DFT results

[HSE06 hybrid DFT] a-Si30.1Ti2.8Al2.1O57.2N7.8 (remark: a learned potential made the glass): calculated gap with tail states = 3.791 eV
[HSE06 hybrid DFT] a-Al17.8Si14Y6.1O59.1N3.1 (remark: a learned potential made the glass): calculated gap with tail states = 5.056 eV
[HSE06 hybrid DFT] a-Si29.2Ta4.3Y2.1O48.3N16.1 (remark: a learned potential made the glass): calculated gap with tail states = 3.664 eV
[r2SCAN meta-GGA] a-Si32.2Y3.6O53.3N10.9 (remark: a learned potential made the glass): calculated gap with tail states = 3.783 eV
[HSE06 hybrid DFT] amorphous Si68Mg32 oxynitride with 18% N (remark: a learned potential made the glass): calculated gap with tail states = 4.629 eV
[r2SCAN meta-GGA] a-Si28.1Sr7.9O64 (remark: a learned potential made the glass): calculated gap with tail states = 4.397 eV
[HSE06 hybrid DFT] amorphous Si59Al29Y12 oxide (remark: a learned potential made the glass): calculated gap with tail states = 5.47 eV
[HSE06 hybrid DFT] a-Si23Al12.4O64.6 (remark: a learned potential made the glass): calculated gap with tail states = 5.961 eV
[HSE06 hybrid DFT] amorphous Si91Mg9 oxynitride with 36% N (remark: a learned potential made the glass): calculated gap with tail states = 4.381 eV
[HSE06 hybrid DFT] glassy Si–Y–O–N (24.6 at.% Si, 12.7 at.% Y, 51.4 at.% O and 11.3 at.% N) (remark: a learned potential made the glass): calculated gap with tail states = 4.859 eV
[HSE06 hybrid DFT] a-Si29.9Al4.1O66 (remark: a learned potential made the glass): calculated gap with tail states = 6.088 eV